Simulation summary

1. BiMgO2F in P4mm, at 600 kelvin: r2SCAN+rVV10 median heat-carrier speed in the least thermally conductive direction 1.5 km s⁻¹, median relaxation time of heat-carrying phonons along the lowest-κ direction 16 ps
2. FeGa2Al in P42/mnm: DFT (r2SCAN) volume per atom 15.4 A^3/atom
3. SmAg2Zn in R-3m: DFT (r2SCAN) volume per atom 22.4 A^3/atom
4. EuRhSi3 in I4mm, (101) surface, ending in Si over Si and Rh and, on the other side, ending in Eu over Si: DFT (r2SCAN) average surface energy of the two slab faces 1.35 J m⁻², half the trace of the mean surface stress tensor (tensile positive) 1.3 N/m